{"compound": "Ba2AlTaO6", "space_group": "Fm-3m", "system": "at 15 GPa", "method": "GW (G₀W₀@PBEsol)", "theoretical minimum vertical band gap [eV]": 5.415}
{"compound": "Al2MnTe4", "space_group": "#121", "method": "r2SCAN+rVV10", "pressure derivative of the band gap [meV/GPa]": -66.6, "theoretical band gap volume deformation potential [eV]": 2.28, "theoretical direct-gap volume deformation potential aV [eV]": -0.79, "logarithmic volume derivative of the magnetic moment": 0.06, "hydrostatic bulk modulus [GPa]": 34.2}
{"compound": "Hg3Tl10Cl16", "space_group": "#87", "method": "HSE", "theoretical VBM–CBM gap [eV]": 3.31}
{"compound": "Ti2Ca3O7", "space_group": "#36", "system": "calculated at 300 K", "method": "r²SCAN", "force from third-order IFCs as % of that from second-order IFCs at classical thermal displacements": 14, "four-phonon percentage of the total scattering rate of heat-carrying phonons": 8, "percentage contribution of tunneling to thermal conductivity": 32}
{"compound": "Pd3NbSe4", "space_group": "#215", "method": "r2SCAN+rVV10", "L* (CIELAB colour)": 57, "a* value": -5, "CIELAB b*": -10, "chroma in the CIE L*a*b* colour space": 11}
{"compound": "FeNi5Ir2", "space_group": "Pbam", "method": "r²SCAN", "free-carrier plasma frequency [eV]": 5.08, "rms band velocity at the Fermi level [×10⁵ m/s]": 3.58, "electrical resistivity times electron MFP [×10⁻¹⁶ Ω m²]": 8.62, "lowest free-carrier plasma energy [eV]": 4.89, "ωp,max [eV]": 5.27, "resistivity × MFP along the best axis [×10⁻¹⁶ Ω m²]": 7.66}
{"compound": "Sr6ScGa(BO3)6", "space_group": "R-3", "system": "holes", "method": "HSE06 + SOC", "remark": "The holes are so heavy that they may hop rather than move in bands, which the calculation assumes", "Seebeck coefficient α for a doping density of 1e+18/cm³ at 300 K [μV/K]": 809, "Seebeck coefficient α for a doping density of 1e+19/cm³ at 300 K [μV/K]": 610, "Seebeck coefficient α for a doping density of 1e+20/cm³ at 300 K [μV/K]": 412, "Seebeck coefficient α for a doping density of 1e+21/cm³ at 300 K [μV/K]": 218}
{"compound": "SnP2Se3S3", "space_group": "#146", "system": "calculated at 300 K", "method": "r2SCAN+rVV10", "κL,a [W/(m·K)]": 4.4, "κL,b [W/(m·K)]": 4.4, "c-axis phonon thermal conductivity kph [W/(m·K)]": 1.2}
{"compound": "La2Ag4ZnGa3", "space_group": "P-4m2", "method": "r²SCAN", "unscreened free-electron (Drude) plasma energy [eV]": 4.28, "smallest principal Drude plasma energy ħω_p [eV]": 3.64, "position of the lowest plasmon resonance [eV]": 11.62, "−Re(ε)/Im(ε) at a wavelength of 633 nm": 0.57, "opaque-surface solar absorptance α_sol [%]": 35, "luminous transmittance of a 10 nm thick film [%]": 34}
{"compound": "ScPtZn3", "space_group": "Pm-3m", "method": "r²SCAN", "bulk elastic modulus [GPa]": 120}
{"compound": "Be3Ni2Lu", "space_group": "#191", "method": "r²SCAN", "number of 5d electrons per lutetium atom in filled states": 2.2, "normalized first moment of the occupied Lu 5d projected density of states about EF [eV]": -2.70, "number of 4f electrons per lutetium atom in filled states": 14, "normalized first moment of the occupied Lu 4f projected density of states about EF [eV]": -4.26, "number of 3d electrons per nickel atom in filled states": 8.8, "normalized first moment of the occupied Ni 3d projected density of states about EF [eV]": -2.28}
{"compound": "K2Zn2(SO4)3", "space_group": "P213", "method": "r²SCAN", "Pugh ratio (K/G)": 1.93, "speed of sound (longitudinal) [km/s]": 5.54, "transverse elastic wave velocity vt [km/s]": 3.07, "average sound velocity [km/s]": 3.42, "Debye characteristic temperature [K]": 434, "minimum lattice thermal conductivity [W/(m·K)]": 1.2}